Computed values

[HSE06] lanthanum indate (space group Imma): calculated E_g^dir = 4.25 eV, calculated band gap in the presence of spin-orbit coupling = 4.23 eV
[r²SCAN] intermetallic WCr4Ru (space group F-43m): principal component of the electric field gradient at the tungsten site = 0.00 ×10²¹ V/m², principal component of the electric field gradient at the chromium site = -1.35 ×10²¹ V/m², chromium electric field gradient (EFG) asymmetry parameter = 0.00, Cr NQCC (absolute value) = 4.89 MHz, highest pure quadrupole resonance frequency of chromium = 2.45 MHz, principal component of the electric field gradient at the ruthenium site = 0.00 ×10²¹ V/m²